Calculations on Rb2PO3F (Pnma) with r2SCAN meta-GGA yield a density of 3.52 g/cm³, an energy above competing phases of -32 meV/atom and a cohesive energy of 4.64 eV/atom.
With r2SCAN meta-GGA, we obtain for Ni5Ag3 (Cmmm) a density of 9.86 g/cm³.
With r2SCAN+rVV10, we obtain for CdZnSb4 (P4_1) a density of 5.60 g/cm³, an energy above competing phases of 30 meV/atom and a cohesive energy of 2.39 eV/atom.
With r2SCAN meta-GGA, we obtain for double perovskite Sr2AlNbO6 (biaxially strained by -1% in the (110) plane) a density of 5.579 g/cm³, a mean distance to the nearest neighbour of 2.071 Å, a shortest distance from Nb to its first shell of neighbours of 1.969 Å, a longest distance from Nb to its first shell of neighbours of 1.978 Å and a strain normal to the (110) plane of 0.609 %.